DFT results

HfIrGe (P63mc) was studied in PBEsol, where its conventional cell volume equals 101.1 Å³ and its number of formula units Z equals 2.